Calculated properties

According to a learned potential, harmonic, at constant volume, on a structure that the potential relaxed and DFT didn't, Ca15SnC16N32 in R3m has a harmonic heat capacity at 298 K by a learned potential of 1082 J/(mol K).
At the PET-MAD, harmonic, at constant volume, on a structure that the potential relaxed and DFT didn't level, monoclinic Ir2Au2Te5 in Pm shows a harmonic heat capacity at 298 K by a learned potential of 217.8 J/(mol K).
At the a learned potential, harmonic, at constant volume, without any electrons' part, on a structure that the potential relaxed and DFT didn't level, tetragonal CuNi5GeSi in P4/mmm (element: Ge) shows a harmonic heat capacity at 298 K by a learned potential of 182.4 J/(mol K).
According to PET-MAD, harmonic, at constant volume, on a structure that the potential relaxed and DFT didn't, orthorhombic Ga2Cu3P4 in Amm2 has a harmonic heat capacity at 298 K by a learned potential of 201.6 J/(mol K).
According to PET-MAD, harmonic, at constant volume, on a structure that the potential relaxed and DFT didn't, monoclinic IrPtBr7 in P21/c has a harmonic heat capacity at 298 K by a learned potential of 215.1 J/(mol K).
At the a learned potential, harmonic, at constant volume, without any electrons' part, on a structure that the potential relaxed and DFT didn't level, rhombohedral In24Sc7SbS48 in R3 (element: Sb) shows a harmonic heat capacity at 298 K by a learned potential of 1816 J/(mol K).
At the a learned potential, harmonic, at constant volume, without any electrons' part, on a structure that the potential relaxed and DFT didn't level, orthorhombic Ga5As3Te3 in Pmm2 shows a harmonic heat capacity at 298 K by a learned potential of 258 J/(mol K).
According to PET-MAD, harmonic, at constant volume, on a structure that the potential relaxed and DFT didn't, orthorhombic GaInPb2Te5 in Pna21 has a harmonic heat capacity at 298 K by a learned potential of 219.6 J/(mol K).
At the a learned potential, harmonic, at constant volume, without any electrons' part, on a structure that the potential relaxed and DFT didn't level, hexagonal GaSc4S3 in P63/mmc (element: Ga, at: M) shows a harmonic heat capacity at 298 K by a learned potential of 178.4 J/(mol K).
According to a learned potential, harmonic, at constant volume, without any electrons' part, on a structure that the potential relaxed and DFT didn't, trigonal TiYSbO6 in P312 has a harmonic heat capacity at 298 K by a learned potential of 163.8 J/(mol K).
According to a learned potential, harmonic, at constant volume, without any electrons' part, on a structure that the potential relaxed and DFT didn't, trigonal Zr30BeIn4CBi18 in P31m (element: C) has a harmonic heat capacity at 298 K by a learned potential of 1280 J/(mol K).
According to a learned potential, harmonic, at constant volume, without any electrons' part, on a structure that the potential relaxed and DFT didn't, orthorhombic Ni2TcMoTa2B4 in Pmm2 has a harmonic heat capacity at 298 K by a learned potential of 194 J/(mol K).
At the PET-MAD, harmonic, at constant volume, on a structure that the potential relaxed and DFT didn't level, orthorhombic Bi2AgSbO6 in Pbcn shows a harmonic heat capacity at 298 K by a learned potential of 203 J/(mol K).
According to a learned potential, harmonic, at constant volume, without any electrons' part, on a structure that the potential relaxed and DFT didn't, rhombohedral BiLaO3 in R3c has a harmonic heat capacity at 298 K by a learned potential of 106.5 J/(mol K).
According to a learned potential, harmonic, at constant volume, without any electrons' part, on a structure that the potential relaxed and DFT didn't, triclinic ZnO3H4 in P1 has a harmonic heat capacity at 298 K by a learned potential of 105.6 J/(mol K).
According to a learned potential, harmonic, at constant volume, on a structure that the potential relaxed and DFT didn't, cubic Ni4Ca3LiH12 in Im-3m (element: Li) has a harmonic heat capacity at 298 K by a learned potential of 252 J/(mol K).